Calculated properties

SrPbMnCl6 [P-31c] by r²SCAN+U+rVV10 -> Pb 6s PDOS per atom integrated over occupied states 2.0, band center ε_6s − E_VBM of occupied Pb states -6.20 eV, Pb 6p PDOS per atom integrated over occupied states 1.2, Mn 3d PDOS per atom integrated over occupied states 5.2, band center ε_3d − E_VBM of occupied Mn states -2.76 eV, Cl 3p PDOS per atom integrated over occupied states 5.6
Mg2NiAu8 [Immm] by r2SCAN -> Ni 3d PDOS per atom integrated over occupied states 8.9, occupied Ni 3d band centre relative to EF -1.06 eV, Au 5d PDOS per atom integrated over occupied states 9.8, occupied Au 5d band centre relative to EF -4.50 eV
ScZr2SnC [P4/mmm] by r2SCAN -> Sn 5p PDOS per atom integrated over occupied states 3.1, occupied Sn 5p band centre relative to EF -3.21 eV, C 2p PDOS per atom integrated over occupied states 3.3, occupied C 2p band centre relative to EF -3.56 eV
La3V2N6 [I4/mmm] by r2SCAN -> N 2p PDOS per atom integrated over occupied states 4.0, occupied N 2p band centre relative to EF -3.76 eV
Y2PdCu4Ga3 [P-4m2] by r2SCAN -> Y 4d PDOS per atom integrated over occupied states 2.0, occupied Y 4d band centre relative to EF -2.42 eV, Pd 4d PDOS per atom integrated over occupied states 9.4, occupied Pd 4d band centre relative to EF -3.21 eV, Cu 3d PDOS per atom integrated over occupied states 9.7, occupied Cu 3d band centre relative to EF -3.34 eV
La5Sn2Bi [I4/mcm] by r2SCAN -> La 5d PDOS per atom integrated over occupied states 2.1, occupied La 5d band centre relative to EF -1.48 eV, La 4f PDOS per atom integrated over occupied states 0.1, occupied La 4f band centre relative to EF -1.18 eV, Sn 5s PDOS per atom integrated over occupied states 1.3, occupied Sn 5s band centre relative to EF -7.03 eV
YRh4Ga3 [R-3m] by r2SCAN -> Y 4d PDOS per atom integrated over occupied states 2.1, occupied Y 4d band centre relative to EF -3.30 eV, Rh 4d PDOS per atom integrated over occupied states 8.4, occupied Rh 4d band centre relative to EF -2.81 eV, Ga 4s PDOS per atom integrated over occupied states 1.0, occupied Ga 4s band centre relative to EF -7.62 eV
TlBiGeS4 [P2_1/c] by r²SCAN+rVV10 -> Ge 4s PDOS per atom integrated over occupied states 1.2, band center ε_4s − E_VBM of occupied Ge states -9.89 eV, Ge 4p PDOS per atom integrated over occupied states 2.2, S 3p PDOS per atom integrated over occupied states 4.6, band center ε_3p − E_VBM of occupied S states -2.06 eV
K5VO4F2 [Amm2] by r2SCAN -> F 2p PDOS per atom integrated over occupied states 5.8, band center ε_2p − E_VBM of occupied F states -1.98 eV
Ni8GeP2 [Immm] by r2SCAN -> Ni 3d PDOS per atom integrated over occupied states 8.9, occupied Ni 3d band centre relative to EF -2.28 eV, Ge 4s PDOS per atom integrated over occupied states 1.4, occupied Ge 4s band centre relative to EF -10.35 eV, Ge 4p PDOS per atom integrated over occupied states 3.2, occupied Ge 4p band centre relative to EF -5.01 eV
Fr2Bi2O5 [P1] by r2SCAN -> Bi 6s PDOS per atom integrated over occupied states 1.3, band center ε_6s − E_VBM of occupied Bi states -8.48 eV, Bi 6p PDOS per atom integrated over occupied states 1.3, band center ε_6p − E_VBM of occupied Bi states -3.09 eV, O 2p PDOS per atom integrated over occupied states 5.0, band center ε_2p − E_VBM of occupied O states -1.67 eV
Ag4OF [P2/m] by r2SCAN -> Ag 4d PDOS per atom integrated over occupied states 9.8, occupied Ag 4d band centre relative to EF -3.43 eV, O 2p PDOS per atom integrated over occupied states 5.1, occupied O 2p band centre relative to EF -2.63 eV, F 2p PDOS per atom integrated over occupied states 5.7, occupied F 2p band centre relative to EF -4.95 eV
Nb4RuPt3 [Pmmm] by r2SCAN -> Nb 4d PDOS per atom integrated over occupied states 4.2, occupied Nb 4d band centre relative to EF -2.49 eV, Ru 4d PDOS per atom integrated over occupied states 7.3, occupied Ru 4d band centre relative to EF -2.39 eV, Pt 5d PDOS per atom integrated over occupied states 8.8, occupied Pt 5d band centre relative to EF -4.14 eV
Sr3Au9Sn2 [Immm] by r2SCAN -> Au 5d PDOS per atom integrated over occupied states 9.8, occupied Au 5d band centre relative to EF -4.41 eV, Sn 5s PDOS per atom integrated over occupied states 1.7, occupied Sn 5s band centre relative to EF -7.23 eV, Sn 5p PDOS per atom integrated over occupied states 3.0, occupied Sn 5p band centre relative to EF -3.40 eV
TiAgIn [Cmcm] by r2SCAN -> Ti 3d PDOS per atom integrated over occupied states 2.9, occupied Ti 3d band centre relative to EF -1.53 eV, Ag 4d PDOS per atom integrated over occupied states 9.8, occupied Ag 4d band centre relative to EF -5.04 eV, In 5s PDOS per atom integrated over occupied states 1.2, occupied In 5s band centre relative to EF -6.29 eV
Ta3C2 [R-3m] by r2SCAN -> Ta 5d PDOS per atom integrated over occupied states 3.8, occupied Ta 5d band centre relative to EF -3.91 eV, C 2p PDOS per atom integrated over occupied states 3.3, occupied C 2p band centre relative to EF -5.19 eV
C11H8AuCl2N [Cc] by r²SCAN+rVV10 -> C 2p PDOS per atom integrated over occupied states 2.8, band center ε_2p − E_VBM of occupied C states -4.67 eV, Cl 3p PDOS per atom integrated over occupied states 5.5, band center ε_3p − E_VBM of occupied Cl states -1.58 eV
Ba3ScMo2O9 [Cm] by r²SCAN+U -> Ba 5p PDOS per atom integrated over occupied states 5.9, band center ε_5p − E_VBM of occupied Ba states -12.02 eV, Sc 3d PDOS per atom integrated over occupied states 1.3, band center ε_3d − E_VBM of occupied Sc states -3.93 eV, Mo 4d PDOS per atom integrated over occupied states 3.6, band center ε_4d − E_VBM of occupied Mo states -4.43 eV
C16H12F3NO4S [P-1] by r²SCAN+rVV10 -> C 2p PDOS per atom integrated over occupied states 2.7, band center ε_2p − E_VBM of occupied C states -4.70 eV, H 1s PDOS per atom integrated over occupied states 0.7, band center ε_1s − E_VBM of occupied H states -5.22 eV, O 2p PDOS per atom integrated over occupied states 4.6, band center ε_2p − E_VBM of occupied O states -3.80 eV
Sc2Ni3Si4 [Cmce] by r2SCAN -> Sc 3d PDOS per atom integrated over occupied states 2.1, occupied Sc 3d band centre relative to EF -2.45 eV, Ni 3d PDOS per atom integrated over occupied states 8.9, occupied Ni 3d band centre relative to EF -2.72 eV, Si 3p PDOS per atom integrated over occupied states 3.0, occupied Si 3p band centre relative to EF -4.16 eV
YRh [Cmcm] by r2SCAN -> Y 4d PDOS per atom integrated over occupied states 1.9, occupied Y 4d band centre relative to EF -1.99 eV, Rh 4d PDOS per atom integrated over occupied states 8.5, occupied Rh 4d band centre relative to EF -1.99 eV
Ra2H2Po [I4/mmm] by r²SCAN+rVV10 -> H 1s PDOS per atom integrated over occupied states 1.7, band center ε_1s − E_VBM of occupied H states -1.85 eV, Po 6p PDOS per atom integrated over occupied states 5.4, band center ε_6p − E_VBM of occupied Po states -0.83 eV
Na2CaS3 [P-1] by r2SCAN -> S 3p PDOS per atom integrated over occupied states 5.0, band center ε_3p − E_VBM of occupied S states -1.71 eV
V(OH)Cl [R3m] by r²SCAN+U+rVV10 -> V 3d PDOS per atom integrated over occupied states 3.5, band center ε_3d − E_VBM of occupied V states -0.89 eV, O 2p PDOS per atom integrated over occupied states 5.1, band center ε_2p − E_VBM of occupied O states -5.42 eV, H 1s PDOS per atom integrated over occupied states 0.3, band center ε_1s − E_VBM of occupied H states -8.07 eV
GeIrSe [P2_1/c] by r2SCAN -> Se 4p PDOS per atom integrated over occupied states 4.3, band center ε_4p − E_VBM of occupied Se states -3.90 eV
ordered RhTeI0.5Br0.5 [Cm] by r²SCAN+rVV10 -> Rh 4d PDOS per atom integrated over occupied states 8.3, band center ε_4d − E_VBM of occupied Rh states -2.40 eV, Te 5s PDOS per atom integrated over occupied states 1.8, band center ε_5s − E_VBM of occupied Te states -11.50 eV, Te 5p PDOS per atom integrated over occupied states 3.9, band center ε_5p − E_VBM of occupied Te states -3.26 eV
La6CuAg [I4/mmm] by r2SCAN -> La 5d PDOS per atom integrated over occupied states 2.3, occupied La 5d band centre relative to EF -1.09 eV, La 4f PDOS per atom integrated over occupied states 0.1, occupied La 4f band centre relative to EF -0.82 eV, Cu 3d PDOS per atom integrated over occupied states 9.7, occupied Cu 3d band centre relative to EF -2.81 eV
Hf2ZrCo4Si4 [Immm] by r2SCAN -> Si 3p PDOS per atom integrated over occupied states 3.0, occupied Si 3p band centre relative to EF -3.76 eV
AlTe [R3m] by r²SCAN+rVV10 -> Al 3p PDOS per atom integrated over occupied states 1.9, Te 5s PDOS per atom integrated over occupied states 1.7, band center ε_5s − E_VBM of occupied Te states -11.56 eV, Te 5p PDOS per atom integrated over occupied states 4.3, band center ε_5p − E_VBM of occupied Te states -3.07 eV
YCuO3 [Pnma] by r2SCAN -> Y 4d PDOS per atom integrated over occupied states 1.1, band center ε_4d − E_VBM of occupied Y states -2.93 eV, Cu 3d PDOS per atom integrated over occupied states 9.0, band center ε_3d − E_VBM of occupied Cu states -2.97 eV, O 2p PDOS per atom integrated over occupied states 4.9, band center ε_2p − E_VBM of occupied O states -2.48 eV
SrAgPb2Cl8 [P2/m] by r²SCAN+rVV10 -> Ag 4d PDOS per atom integrated over occupied states 9.6, occupied Ag 4d band centre relative to EF -2.74 eV, Pb 6s PDOS per atom integrated over occupied states 1.9, occupied Pb 6s band centre relative to EF -6.16 eV, Pb 6p PDOS per atom integrated over occupied states 1.3, Cl 3p PDOS per atom integrated over occupied states 5.5
CsCaCrCl6 [P312] by r²SCAN+U+rVV10 -> Cs 5p PDOS per atom integrated over occupied states 6.0, band center ε_5p − E_VBM of occupied Cs states -6.05 eV, Cr 3d PDOS per atom integrated over occupied states 4.4, band center ε_3d − E_VBM of occupied Cr states -1.79 eV, Cl 3p PDOS per atom integrated over occupied states 5.6, band center ε_3p − E_VBM of occupied Cl states -1.41 eV